Calculated properties

Rb<sub>2</sub>Pb<sub>2</sub>S<sub>3</sub> [C2/m] by PBE => theoretical band gap 1.56 eV
PtAgCu<sub>2</sub> [I-4m2] by AM05 => theoretical band gap 0.00 eV
MgCd<sub>2</sub>ZnTe<sub>4</sub> [I-4], +1% (001) biaxial strain, out-of-plane dimension fixed by PBE => theoretical band gap 1.01 eV
B2 NdMg by r2SCAN (remark: 4f levels left out) => theoretical band gap 0.00 eV
In<sub>2</sub>CO (11-20) surface [R3m], 3.7 Å thick layer by PBE => theoretical band gap 0.45 eV
NbNiAl<sub>2</sub> [I-4m2], (001) plane strained biaxially by +3% by LDA => theoretical band gap 0.00 eV
V<sub>3</sub>Sn [Cmcm] by r2SCAN => theoretical band gap 0.00 eV; vs observed: V3Sn (A15, Pm-3n): band gap 0 eV (a metal, no gap)
Li3Ga(BO3)2 [P-1] by HSE06 => theoretical band gap 6.19 eV